DFT results

HSE06+D3 gives beryllium polonide (BePo) (F-43m, No. 216) a theoretical electronic band gap of 2.07 eV.
DFT-HSE06 gives Al3V2O8 (P21) a theoretical electronic band gap of 2.10 eV.
DD-r2SCANH with spin-orbit coupling gives zircon-type ScAsO4 (I41/amd) a theoretical electronic band gap of 7.29 eV.
DFT-r2SCAN gives Rh2IrAu (P4/mmm) a theoretical electronic band gap of 0.00 eV.
DFT-HSE06 gives SnPbTe2 (P-6m2, No. 187) (2:2 superlattice) a theoretical electronic band gap of 0.00 eV.
DFT-HSE06 predicts that Cu5PdCl12 (P-1, No. 2) has a theoretical electronic band gap of 2.41 eV.
r2SCAN+D3 gives sodium trifluoromanganate (NaMnF3) (Pnma, No. 62) a theoretical electronic band gap of 3.16 eV.
DFT-HSE06 predicts that Cs6WP4 (P6_3mc, No. 186) has a theoretical electronic band gap of 1.09 eV.
r2SCANh predicts that yellow indium monochloride (r2SCAN+rVV10 optimized structure) has a theoretical electronic band gap of 2.73 eV.
r2SCAN+rVV10 predicts that CsCaDyBr6 (P-31c) (remark: 4f levels left out) has a theoretical electronic band gap of 5.22 eV.
DFT-HSE06 predicts that Na3Pm2AcS6 (C2/m, No. 12) (remark: 4f levels left out) has a theoretical electronic band gap of 3.22 eV.
DFT-r2SCAN gives alpha-stannous sulfide (under an applied pressure of 3 GPa) a theoretical electronic band gap of 0.81 eV. As measured, SnS (orthorhombic, Pnma) at ambient pressure has a band gap of 1.09 eV (300 K, direct).
DFT-HSE06 predicts that Mn3SiS2F6 (C2, No. 5) has a theoretical electronic band gap of 4.03 eV.
WC gives ZrV2O6 (Cm, No. 8) (parallel spin configuration) a theoretical electronic band gap of 0.00 eV.
DFT-HSE06 gives dihafnium silicide (Hf2Si) (I4/mcm, No. 140) (uniaxially strained by -2% along [110]) a theoretical electronic band gap of 0.00 eV.
DFT-HSE06 predicts that LiNbO3-type magnesium metastannate has a theoretical electronic band gap of 4.12 eV. Experiment gives MgSnO3 (phase not stated) an optical gap of 3.38 eV (film, direct allowed, spray-deposited from 1:1 Mg:Sn solution, annealed at 500 C, Tauc plot).